DFT results

According to SevenNet-0 (machine-learned potential), Ni7Nb (Fm-3m) has a cell volume (Z = 4) of 373.8 Å³.

According to r2SCAN+rVV10, CoLa2PbSrTe2O12 (R3) has a unit cell volume (hexagonal axes, Z = 3) of 741.8 Å³ and a volume per atom of 13.01 Å³.